Computed values

[AM05] O11Pr2Te4 (space group C2/c): unit cell volume = 1066 Å³, number of atoms in the cell = 68
[GGA-PBEsol] ordered Cd0.5Zn0.5O (space group P3m1): cell volume V (4 atoms) = 55.48 Å³
[Stillinger-Weber (force field)] ordered Cd0.4Zn0.6S0.4Se0.6 (space group Imm2): unit cell volume (20 atoms) = 468.2 Å³
[r²SCAN] In3PSb2 (space group P3m1): volume of the conventional unit cell = 191.7 Å³, number of atoms in the cell = 6
[r²SCAN] NiSiZr (space group Imma): unit cell volume = 171.3 Å³, number of atoms in the cell = 12
[GGA-PBE] B2Ni6Sn5 (space group P-62m): unit-cell volume = 194.3 Å³, number of formula units Z = 1
[r²SCAN] TaVGe (space group P4/nmm): unit cell volume = 90.96 Å³, number of formula units Z = 2
[GGA-PBE] CoCuAl3 (space group I4mm): unit cell volume = 132.9 Å³, number of formula units Z = 2, volume per atom = 13.29 Å³
[PBE+D3(BJ)] HfTe2 (space group C2/m): unit-cell volume (Z = 2) = 171.6 Å³
[GFN1-xTB (tight binding)] CGeSi2 (space group R3m): volume of the unit cell (hexagonal axes) = 210.9 Å³, number of formula units Z = 3, volume per atom = 17.58 Å³
[r²SCAN] BaGa2Pd2Y (space group P-3m1): volume of the conventional unit cell = 140.9 Å³, number of atoms in the cell = 6, volume per atom = 23.49 Å³
[optB86b-vdW] rock-salt SrO (space group Fm-3m): cell volume V (Z = 4) = 137.0 Å³
[DFT-LDA] ordered Ta0.5Nb0.5NiGa (space group P-4m2): unit cell volume (6 atoms) = 89.31 Å³
[HSE] C4Hf4MoN2Nb (space group C2): unit cell volume = 276.2 Å³, number of atoms in the cell = 24
[r2SCAN+rVV10] CaO4Sc2 (space group Pnma): cell volume = 325.9 Å³, number of formula units Z = 4
[GGA-PBEsol] fcc Ni: unit cell volume (4 atoms) = 41.63 Å³, volume per atom = 10.41 Å³
[SevenNet-0 (machine-learned potential)] SiGe (space group Pm): unit-cell volume = 176.3 Å³, number of formula units Z = 4
[PBE+D3(BJ)] CuI2 (space group P4/mmm): cell volume (Z = 1) = 112.0 Å³, volume per atom = 37.32 Å³
[r²SCAN] GaLaTe2 (space group R-3m): unit cell volume (hexagonal axes) = 417.1 Å³, number of formula units Z = 3
[HSE] Br2Ca3IP (space group P4/mmm): unit-cell volume = 214.9 Å³, number of formula units Z = 1
[GGA-PBEsol] Li2NiW2O8 (space group P-1): volume of the unit cell (13 atoms) = 131.8 Å³, volume per atom = 10.14 Å³
[PET-MAD-S 1.6 (machine-learned potential)] As7Ga6In (space group R3m): unit cell volume (hexagonal axes, 42 atoms) = 991.6 Å³
[r²SCAN] Zr2TiCo4As4 (space group Pm): volume of the conventional unit cell = 169.3 Å³, number of formula units Z = 1
[DFT-LDA] AsGeNi (space group F-43m): unit cell volume (Z = 4) = 184.1 Å³